Compound & Space group & Method & Calculated lowest direct G₀W₀ quasiparticle gap including SOC [eV] & Calculated difference between the direct and fundamental band gaps (G0W0+SOC) [eV] \\
\hline
orthorhombic SrRbCl3 & Pnma, orthorhombic & G0W0 from r2SCAN (with r2SCAN's spin-orbit coupling added) & 8.61 & 0.00 \\
rhombohedral Ca2PI & R-3m, rhombohedral & G0W0 from r2SCAN (with r2SCAN's spin-orbit coupling added) & 3.34 & 0.33 \\